Computed values

Formula  Symmetry  System  Functional  Remark  Result
zinc-blende GaSb  #216  uniaxial strain ε = +1.5% along [111]  DFT (r2SCAN)  -  energy relative to the unstrained structure 1.835 meV/atom; longitudinal stress in uniaxial tension (+) or compression (−) 1.461 GPa
O3-NaCoO2  R-3m  +0.8% uniaxial strain along [1-100]  DFT (PBEsol)  -  energy relative to the unstrained structure 0.512 meV/atom; longitudinal stress in uniaxial tension (+) or compression (−) 2.289 GPa
Bi4NO4Br  #12  uniaxial strain ε = -3% along [010]  PET-OMat-S+D3(BJ) (machine-learned potential)  -  energy relative to the unstrained structure 6.152 meV/atom; longitudinal stress in uniaxial tension (+) or compression (−) -3.665 GPa
purple plague (AuAl2)  #225  +2% equibiaxial strain in (001)  SevenNet-l3i5 (machine-learned potential)  -  energy relative to the unstrained structure 3.683 meV/atom; average in-plane stress (tensile positive) 1.609 GPa
MgZnO2 (magnesium zinc oxide)  #26  uniaxial strain ε = +1% along [100]  DFT (PBEsol)  -  energy relative to the unstrained structure 0.437 meV/atom; longitudinal stress in uniaxial tension (+) or compression (−) 1.202 GPa
L12 HfRh3  -  (001)-plane biaxial strain: -3.6%, cell clamped out of plane  MACE-MPA-0 (machine-learned potential)  -  energy relative to the unstrained structure 62.42 meV/atom; average in-plane stress (tensile positive) -19.87 GPa
RhO2  P42/mnm  -1.5% biaxial strain in the (110) plane  PET-MAD-S 1.6 (machine-learned potential)  -  energy relative to the unstrained structure 8.960 meV/atom; average in-plane stress (tensile positive) -9.439 GPa
α-quartz SiO2  -  +3% equibiaxial strain in (0001)  DFT (PBEsol)  -  energy relative to the unstrained structure 4.056 meV/atom; average in-plane stress (tensile positive) 1.954 GPa
rock-salt CaSe  #225  -1% equibiaxial strain in (001)  r2SCAN+rVV10  -  energy relative to the unstrained structure 2.405 meV/atom; average in-plane stress (tensile positive) -1.454 GPa
Hf2Ge  I4/mcm  -1.2% biaxial strain in the (001) plane  PET-OMAD-S (machine-learned potential)  -  energy relative to the unstrained structure 3.584 meV/atom; average in-plane stress (tensile positive) -2.549 GPa
ScInN2 (scandium indium nitride)  #156  +2.4% equibiaxial strain in (0001)  DFT (PBE)  -  energy relative to the unstrained structure 10.53 meV/atom; average in-plane stress (tensile positive) 4.391 GPa
zinc-blende InP  #216  -1% equibiaxial strain in (110)  Vashishta (force field)  -  energy relative to the unstrained structure 1.956 meV/atom; average in-plane stress (tensile positive) -1.242 GPa
zincite (ZnO)  -  +2% equibiaxial strain in (0001)  MACE-MPA-0 (machine-learned potential)  -  energy relative to the unstrained structure 6.319 meV/atom; average in-plane stress (tensile positive) 3.973 GPa
wurtzite SiGe  P63mc  +3.6% biaxial strain in the (0001) plane  DFT (r2SCAN)  -  energy relative to the unstrained structure 34.05 meV/atom; average in-plane stress (tensile positive) 6.751 GPa
Mg2Si (magnesium silicide)  #225  uniaxial strain ε = +1% along [111]  RPBE  -  energy relative to the unstrained structure 0.684 meV/atom; longitudinal stress in uniaxial tension (+) or compression (−) 0.993 GPa
InAlN2  R3m  +1.6% biaxial strain in the (0001) plane, other dimensions held  PET-OMAD-S (machine-learned potential)  -  energy relative to the unstrained structure 7.339 meV/atom; average in-plane stress (tensile positive) 5.499 GPa
MgZn2O3 (magnesium zinc oxide)  #8  +1% equibiaxial strain in (010)  MACE-MPA-0+D3(BJ) (machine-learned potential)  -  energy relative to the unstrained structure 1.353 meV/atom; average in-plane stress (tensile positive) 1.817 GPa
ScGaAl2N4  P-42m  +3.6% biaxial strain in the (001) plane  PW91  -  energy relative to the unstrained structure 17.06 meV/atom; average in-plane stress (tensile positive) 6.123 GPa
half-Heusler YNiSb  -  (001)-plane biaxial strain: +3.6%, cell clamped out of plane  DFT (PBE)  -  energy relative to the unstrained structure 35.61 meV/atom; average in-plane stress (tensile positive) 6.673 GPa
rhombohedral NaN3  -  -1.6% equibiaxial strain in (0001)  PET-OMAD-S (machine-learned potential)  -  energy relative to the unstrained structure 0.678 meV/atom; average in-plane stress (tensile positive) -0.487 GPa
RuO2 (ruthenium oxide)  #136  +3% equibiaxial strain in (001)  GFN1-xTB (tight binding)  -  energy relative to the unstrained structure 17.35 meV/atom; average in-plane stress (tensile positive) 7.324 GPa
NaCl-type ScAs  -  +1% equibiaxial strain in (001)  PET-OMAD-S (machine-learned potential)  -  energy relative to the unstrained structure 2.679 meV/atom; average in-plane stress (tensile positive) 2.102 GPa
Au  Fm-3m  +1% biaxial strain in the (001) plane  PW91  doubtful  energy relative to the unstrained structure -0.469 meV/atom
ZrPtGe (zirconium platinum germanide)  #216  (111)-plane biaxial strain: +2%, cell clamped out of plane  DFT (PBEsol)  -  energy relative to the unstrained structure 15.82 meV/atom; average in-plane stress (tensile positive) 6.737 GPa
CdHgS2 (cadmium mercury sulfide)  #156  -1.2% equibiaxial strain in (10-10)  DFT (PBE)  -  energy relative to the unstrained structure 1.844 meV/atom; average in-plane stress (tensile positive) -0.887 GPa
rock-salt MgO  -  +2% equibiaxial strain in (110)  r2SCAN+rVV10  -  energy relative to the unstrained structure 8.467 meV/atom; average in-plane stress (tensile positive) 7.781 GPa
BaSrRu2O6 (barium strontium ruthenium oxide)  #44  (001)-plane biaxial strain: -2.4%, cell clamped out of plane  MACE-MPA-0 (machine-learned potential)  -  energy relative to the unstrained structure 18.02 meV/atom; average in-plane stress (tensile positive) -9.796 GPa
GaBNP  #156  -3% equibiaxial strain in (0001)  CHGNet 0.3.0 (machine-learned potential)  -  energy relative to the unstrained structure 10.63 meV/atom; average in-plane stress (tensile positive) -4.124 GPa
Al2GeSiO7  #8  +1% equibiaxial strain in (001)  rigid-ion Morse (force field)  -  energy relative to the unstrained structure 2.192 meV/atom; average in-plane stress (tensile positive) 3.364 GPa
CdZnS2 (cadmium zinc sulfide)  #115  +1.2% equibiaxial strain in (001)  PET-OMAD-S+D3(BJ) (machine-learned potential)  -  energy relative to the unstrained structure 1.218 meV/atom; average in-plane stress (tensile positive) 0.765 GPa
tetragonal LaC2  I4/mmm  +2.4% biaxial strain in the (001) plane  PET-OMat-S (machine-learned potential)  -  energy relative to the unstrained structure 10.96 meV/atom; average in-plane stress (tensile positive) 3.975 GPa
Li2CaGeO4  #121  (001)-plane biaxial strain: +4.5%, cell clamped out of plane  DFT (PBE)  -  energy relative to the unstrained structure 29.55 meV/atom; average in-plane stress (tensile positive) 8.189 GPa